First-principles data

formula  functional  result  experimental value
cubic AlP  GW (G0W0 from LDA)  theoretical minimum direct band gap 3.991 eV  smallest direct gap 3.56 eV (300 K)
tetragonal AgI  r²SCAN+D4  electron effective mass for density of states calculations 0.25 m0; minimum energy separation to the next conduction band for states near the CBM 2.47 eV; m*e along the lightest axis 0.25 m0; effective electron mass mn* in the direction of largest mass 0.27 m0; CB to CB+1 separation ΔE at the CBM k-point 2.57 eV; hole DOS mass 1.55 m0  AgI (phase not stated): electron mass 0.53 m_e (weighted average over directions)